DFT results

r2SCAN meta-GGA run on tetragonal intermetallic La2MgSn2 [P4/mbm] finished: N(EF) = 0.43 per eV per atom
r2SCAN meta-GGA run on tetragonal intermetallic ScZr2Cu2 [P4/mbm] finished: N(EF) = 1.04 per eV per atom
r2SCAN meta-GGA run on tetragonal yttrium magnesium silicide Y2MgSi2 [P4/mbm] finished: N(EF) = 0.29 per eV per atom
r2SCAN meta-GGA run on tetragonal lanthanum iridium aluminum germanide La2Ir4AlGe3 [P-4m2] finished: N(EF) = 0.64 per eV per atom
r2SCAN meta-GGA run on tetragonal intermetallic ScFe4Zn8 [I4/mmm] finished: N(EF) = 0.59 per eV per atom
r2SCAN meta-GGA run on monoclinic intermetallic Ba3Zn2In3 [C2/m] finished: N(EF) = 0.51 per eV per atom
r²SCAN+rVV10 run on orthorhombic strontium rhodium antimonide Sr3RhSb2 [Pnma] finished: N(EF) = 0.40 per eV per atom
r2SCAN meta-GGA run on tetragonal Ca2LaGeN [P4/mmm] finished: N(EF) = 0.022 per eV per atom